Calculated properties

formula	space group	functional	unit cell volume (Z = 1) [Å³]
Ti3GaC4	Pm-3m	DFT-r2SCAN	82.08